Simulation summary

HSE06 run on BN (F-43m), Mg on B's site next to interstitial H finished: complex binding energy (> 0 is attractive) for (Mg_B–H_i)^+ formed from Mg_B^0 + H_i^+ = 1.21 eV, complex binding energy (> 0 is attractive) for (Mg_B–H_i)^0 formed from Mg_B^- + H_i^+ = 1.82 eV, complex binding energy (> 0 is attractive) for (Mg_B–H_i)^2- formed from Mg_B^- + H_i^- = 0.12 eV
HSE06 run on RbTbTe4 (P4/nbm) (remark: 4f levels left out) finished: computed smallest direct gap = 1.57 eV, computed band gap including spin-orbit coupling = 0.64 eV, computed spin-orbit-corrected direct band-gap energy = 1.51 eV
r²SCAN run on Ti2FeIrSb2 (R3m) (remark: metallic, and in good metals electrons carry most of the heat) finished: ratio of bulk modulus to shear modulus = 2.05, longitudinal speed of sound = 4.98 km s⁻¹, shear-wave speed c_s = 2.71 km s⁻¹, mean acoustic wave velocity = 3.02 km s⁻¹, T_D = 339 K, minimum lattice thermal conductivity κ_min = 0.82 W m⁻¹ K⁻¹
r²SCAN run on Sc5Ir19P12 (P-62m) finished: V/N = 15 Å3/atom
r²SCAN run on W5Si (P4/nmm) finished: crystallographic density D_x = 17.15 g/cm3, energy relative to the most stable decomposition products = 2 meV per atom, E_coh per atom = 7.49 eV/atom, electronic DOS g(E_F) = 0.33 per eV per atom
r2SCAN+rVV10 run on Cs2CaYbP2 (P-4m2) finished: real part of the dielectric function at 633 nm = 6.2, imaginary permittivity ε″ at 633 nm = 0.67
r²SCAN run on Ti4ZnC2Sb (P-6m2) finished: zz component of the Sb electric-field-gradient tensor in its principal axis system = -28.5 ×10²¹ V/m², electric field gradient asymmetry η at the antimony nucleus = 0.00, Sb quadrupolar coupling constant C_Q (absolute value) = 375 MHz, highest nuclear quadrupole resonance frequency of antimony = 112 MHz
OFR2 run on ordered Ta1.5Nb1.5Ir (R32) (remark: doubtful: it includes the strain energy of another functional's geometry) finished: ΔE_f = -0.5 eV/atom
r²SCAN run on AgBiOF2 (Cmcm) finished: electron effective mass for density of states calculations = 0.60 m0, effective density of states in the conduction band at 300 K = 1.2e+19 cm^-3, ΔE to next CB = 1.34 eV, m_h* = 2.5 m0, hole DOS effective mass = 5.2 m0, N_v at 300 K = 2.9e+20 cm^-3
r²SCAN run on SnSiGeO6 (P1), +2.4% biaxial strain in the (010) plane finished: average electron effective mass = 0.48 m0
r2SCAN+rVV10 run on amorphous Hf0.74La0.17Si0.09O1.166N0.5 (remark: a learned potential made the glass; this method failed its lab check; its conductivities tend to be low) finished: AF thermal conductivity at 300 K = 0.741 W m⁻¹ K⁻¹, D_th at 300 K = 0.319 mm²/s
PET-OMAD-S (machine-learned potential) run on Ba5Mg4Ga (P4/mmm) finished: lowest optical phonon frequency at Γ (imaginary shown as negative) = 29.73 cm⁻¹